Crystal & Space group & System & Method & Remark & Result \\
\hline
CaRuIrB2 & I-4m2 & - & DFT-r2SCAN & - & plasma energy ħω_p 3.95 eV; root mean square (RMS) electron velocity on the Fermi surface 5.64 ×10⁵ m/s; ρ·λ 18.2 ×10⁻¹⁶ Ω m²; smallest principal plasma frequency 2.71 eV; largest principal plasma frequency 4.44 eV; resistivity–mean free path product along the best axis 14.3 ×10⁻¹⁶ Ω m² \\
trigonal Sr$_{3}$Ga$_{3}$Ge$_{2}$NbO$_{14}$ & P321 & electrons as charge carriers & r2SCAN with spin–orbit coupling & - & maximum PF/τ at room temperature with a Seebeck coefficient of at least 100 μV/K in magnitude 6.3 ×10¹⁰ W/(m K² s) \\
orthorhombic Sr$_{3}$VN$_{3}$ & Cmcm & temp. 600 K & DFT-r2SCAN & - & grain-interior phonon thermal conductivity parallel to a at 100 nm grain size 1.4 W/(m K); lattice contribution to the thermal conductivity along b within one grain of size 100 nm 1.4 W/(m K); intragrain lattice thermal conductivity along c for a grain size of 100 nm 1.6 W/(m K) \\
orthorhombic magnesium metastannate & Cmcm & - & MS0 & - & strong-absorption edge at α = 10 × 10⁴ cm⁻¹ 4.311 eV; spectral reflectance at 589 nm 11.24 %; n at 589 nm 2.009; extinction coefficient k at 589 nm 0.000; n at 193 nm 2.154; extinction coefficient k at 193 nm 0.499 \\
trigonal WMo$_{2}$Se$_{2}$Te$_{4}$ & P3m1 & - & r2SCAN+rVV10+SOC & - & calculated minimum vertical band gap 0.509 eV \\
cubic perovskite cesium strontium chloride & - & electrons as charge carriers & r2SCAN with spin–orbit coupling & - & Seebeck coefficient (1e+18 cm⁻³ doping, 300 K) -382 μV/K; Seebeck coefficient (1e+19 cm⁻³ doping, 300 K) -194 μV/K; Seebeck coefficient (1e+20 cm⁻³ doping, 300 K) -59 μV/K \\
tetragonal Ti$_{2}$Mo$_{2}$AgCu$_{3}$ & P4mm & - & DFT-PBEsol & - & mean atomic volume 14.3 A^3/atom \\
monoclinic La$_{6}$RhPt$_{5}$ & C2/m & - & DFT-r2SCAN & - & worst-axis resistivity scaling figure of merit ρ$_{0}$ × λ 18.1 ×10⁻¹⁶ Ω m² \\
tetragonal CuIn$_{3}$P$_{2}$Te$_{2}$ & P-4m2 & - & DFT-HSE06 & - & calculated E$_{g}$ (direct) 0.81 eV; calculated band-gap energy (incl. SOC) 0.64 eV; calculated min. direct gap (incl. SOC) 0.64 eV \\
tetragonal TiVC$_{2}$ & P4/mmm & - & PET-OMAD-S (machine-learned potential) & - & Hill-averaged shear modulus G$_{H}$ 171.2 GPa; polycrystalline Young's modulus (Hill) 419.2 GPa; highest Γ-point phonon frequency of the simulation cell 675.8 1/cm; enthalpy of mixing ΔH$_{mix}$ from the Fm-3m end members TiC and VC -0.005 meV/atom; Poisson's ratio (Voigt–Reuss–Hill average) 0.225; polycrystalline P-wave velocity 9.358 km s⁻¹ \\
cubic Ba$_{4}$AsSe$_{3}$ & Pm-3m & - & r2SCAN+rVV10 & - & G-modulus 20.5 GPa; modulus of elasticity 52.4 GPa; Poisson ratio 0.28; ρ$_{calc}$ 4.93 g/cm^3; hydrostatic bulk modulus 39.0 GPa; elastic anisotropy index Aᵁ 1.2 \\
tetragonal Ba$_{3}$Lu$_{2}$O$_{5}$Se & P4/mmm & - & DFT-r2SCAN & - & O 2p electron count per atom (filled states) 5.1; barycentre of the filled part of the O 2p band referenced to the valence band edge E$_{v}$ -2.41 eV; Se 4p electron count per atom (filled states) 5.3; barycentre of the filled part of the Se 4p band referenced to the valence band edge E$_{v}$ -0.83 eV \\
trigonal BaMg$_{2}$Bi$_{2}$ (0001)/rhombohedral Bi$_{2}$GeTe$_{4}$ (0001) interface & - & - & r2SCAN+rVV10 & - & interface separation energy 0.40 J/m2; closest atomic contact across the interface 3.01 Å \\
rhombohedral Ca$_{4}$Pu$_{3}$RuN$_{8}$ & R-3m & - & DFT-r2SCAN & - & N(E$_{F}$) including spin-orbit coupling 0.12 per eV per atom \\
trigonal HfSnSe$_{2}$Te$_{2}$ & P-3m1 & Ta$_\text{Hf}$, substituted fraction x = 1/4 & rVV10 & - & DOS near E$_{F}$ (about ±0.4 eV) 0.309 states/eV per atom \\
hexagonal TiAuZn & P-62m & - & DFT-r2SCAN & - & spectral extent of optical hyperbolicity 0.00 eV; absorptive part ε$_{2}$ of the interband dielectric function averaged from 800 to 2500 nm 38 \\
Li2HgSiS2Se2 & C2 & - & B3LYP+SOC & - & lowest zone-center optical phonon frequency (negative if imaginary) 50.33 1/cm \\
monoclinic ordered Sn$_{0.75}$Ge$_{0.25}$Se & Cm & at 1 GPa & DFT-r2SCAN & - & lowest zone-center optical phonon frequency (negative if imaginary) 19.17 1/cm \\
Heusler ScCu$_{2}$In & - & (001) in-plane biaxial strain of +2% & HSE12s & - & lowest zone-center optical phonon frequency (negative if imaginary) 112.6 1/cm \\
Co2PdPtSi2 & P4mm & - & DFT-r2SCAN & - & calculated energy gap 0.00 eV \\
tetragonal Ta$_{4}$Ni & I4/m & - & DFT-PBEsol & without LO-TO splitting & top zone-centre optical mode 186 1/cm \\
Ca2Ir3Al9 & Cmcm & - & DFT-r2SCAN & - & imaginary dielectric function ε$_{2}$ (interband only) at 3 eV 19; imaginary dielectric function ε$_{2}$ (interband only) at 5 eV 8.6 \\
orthorhombic Ti$_{3}$MoRh & Cmcm & - & DFT-r2SCAN & - & elastic constant C$_{11}$ 237 GPa; elastic constant C$_{12}$ 69.6 GPa; elastic constant C$_{13}$ 132 GPa; elastic constant C$_{22}$ 225 GPa; elastic constant C$_{23}$ 77.4 GPa; elastic constant C$_{33}$ 249 GPa \\
WSe2 & P63mc & - & r2SCAN+rVV10 & - & mean on-site interatomic force constant (IFC) for W 374 N/m; mean on-site interatomic force constant (IFC) for Se 205 N/m \\
tetragonal C$_{5}$H$_{12}$O$_{4}$ & I-4 & - & DFT (LDA) & - & calculated energy gap 4.90 eV \\
tetragonal Ba$_{2}$Mg$_{2}$SnSi & P4mm & - & DFT-HSE06 & - & calculated energy gap 0.00 eV \\
rhombohedral Ba$_{2}$CaC$_{6}$O$_{6}$N$_{6}$ & R-3 & La$_\text{Ca}$ & r2SCAN with HSE06 band edges & further charges may be stable & (+1/-1) thermodynamic transition level above the valence band edge 4.94 eV; (+1/-1) thermodynamic transition level below the conduction band edge 1.09 eV; (-1/-2) thermodynamic transition level above the valence band edge 5.65 eV; (-1/-2) thermodynamic transition level below the conduction band edge 0.38 eV; (-2/-3) thermodynamic transition level above the valence band edge 5.73 eV; (-2/-3) thermodynamic transition level below the conduction band edge 0.30 eV \\
trigonal Eu$_{2}$H$_{3}$I & P-3m1 & - & DFT-r2SCAN & - & EFG tensor eigenvalue V$_{zz}$ for Eu 6.86 ×10²¹ V/m²; asymmetry parameter of the electric field gradient at Eu 0.00; magnitude of C$_{Q}$(Eu) 150 MHz; highest nuclear quadrupole resonance frequency of europium 44.9 MHz; EFG tensor eigenvalue V$_{zz}$ for I 11.8 ×10²¹ V/m²; asymmetry parameter of the electric field gradient at I 0.00 \\
orthorhombic GaPSe$_{2}$S$_{2}$ & P222 & - & DFT-HSE06 & - & enthalpy of formation -0.42 eV per atom \\
orthorhombic cobaltous sulfate & Pnma & N$_\text{O}$ (3-fold site), substituted fraction x = 1/32 & PBE0 & not the ground state & calculated ε(lowest unoccupied) − ε(highest occupied) 2.882 eV; M$_{tot}$ per cell 25 μB; maximum local spin moment 2.765 μB \\
monoclinic Ca$_{2}$Ag$_{2}$Ge & C2/m & - & DFT-r2SCAN & - & electronic DOS at the Fermi energy 0.65 per eV per atom \\
monoclinic Sr$_{2}$Zn$_{2}$Sn & C2/m & - & DFT-r2SCAN & - & elastic constant C$_{46}$ 2.2 GPa \\